We ran PBEsol on TbPtSn in P-62m and found that its unit-cell volume is 190.6 Å³ and its number of atoms in the cell is 9. When AuBiSn$_2$O$_6$ in Pmm2 is calculated with PBE (remark: doubtful), the unit cell volume is 144.6 Å³ and the number of formula units Z is 1. We ran HSE06 on Rb$_2$Ra$_2$S$_2$O in Cm and found that its unit-cell volume is 544.1 Å³, its number of formula units Z is 2 and its volume per atom is 38.87 Å³. We ran PBEsol on NaIrS$_2$ in R$\bar{3}$m and found that its cell volume (hexagonal axes, Z = 3) is 210.6 Å³ and its volume per atom is 17.55 Å³. When CMo2 in P-3m1 is calculated with PET-MAD-S 1.6 (machine-learned potential), the unit cell volume (Z = 1) is 37.69 Å³. When LuCdO(BO$_3$) in Pnma is calculated with r2SCAN, the cell volume (28 atoms) is 342.2 Å³. When TiTaCu$_4$ in Immm is calculated with r2SCAN+D3(BJ)-ATM, the conventional cell volume (Z = 2) is 156.6 Å³ and the volume per atom is 13.05 Å³. When Cs$_2$K$_3$CuSb$_2$ in R$\bar{3}$m is calculated with r2SCAN+rVV10, the unit cell volume (hexagonal axes) is 904.8 Å³ and the number of formula units Z is 3. We ran PET-MAD-S 1.6 (machine-learned potential) on Zr4SiC2 in Cmcm and found that its volume of the conventional unit cell is 452.8 Å³, its number of formula units Z is 4 and its volume per atom is 16.17 Å³. We ran PBE on Hf$_3$NbC$_4$ in Pm$\bar{3}$m and found that its volume of the conventional unit cell is 97.69 Å³ and its number of formula units Z is 1. When CsCuCdSe2 in Cmme is calculated with r2SCAN, the unit-cell volume is 600.8 Å³, the number of formula units Z is 4 and the volume per atom is 30.04 Å³. We ran PET-OMAD-S (machine-learned potential) on MoGeO$_4$ in I$\bar{4}$m2 and found that its unit cell volume is 141.2 Å³ and its number of atoms in the cell is 12. We ran r2SCAN on ZrV$_{15}$P$_{64}$ in C2 and found that its cell volume V (160 atoms) is 2678 Å³. We ran r2SCAN on GeP$_2$ in Pbam and found that its unit cell volume (Z = 8) is 543.4 Å³. When Lu2AsBi in R-3m is calculated with HSE06, the volume of the conventional unit cell (hexagonal axes) is 316.4 Å³ and the number of formula units Z is 3. When K4Sc2S5 in P21/c is calculated with r2SCAN+rVV10, the cell volume is 569.4 Å³, the number of formula units Z is 2 and the volume per atom is 25.88 Å³. When Rb2PdF2I2 in Pmm2 is calculated with PET-MAD-S 1.6 (machine-learned potential), the unit cell volume is 215.8 Å³, the number of atoms in the cell is 7 and the volume per atom is 30.83 Å³. When CuAu-ordered GaAlAs2 in P-4m2 is calculated with LDA, the cell volume is 88.88 Å³ and the number of formula units Z is 1. When Au in Im$\bar{3}$m is calculated with PBEsol, the conventional cell volume (2 atoms) is 34.12 Å³. We ran LDA on Cs5AuSOSe in P4mm and found that its volume of the conventional unit cell (Z = 1) is 353.6 Å³. We ran r2SCAN on BiAuO$_2$ in P2$_1$2$_1$2$_1$ and found that its cell volume is 277.3 Å³ and its number of formula units Z is 4. We ran PBEsol on Zr$_3$CoNi$_2$Al$_3$ in P$\bar{6}$2m and found that its unit cell volume (Z = 1) is 139.5 Å³. We ran PET-OMAD-S (machine-learned potential) on AlGaSb$_2$ in P3m1 and found that its unit cell volume (4 atoms) is 115.3 Å³. We ran MACE-MPA-0+D3(BJ) (machine-learned potential) on CdI2-type HfSe$_2$ and found that its unit cell volume (Z = 1) is 71.74 Å³.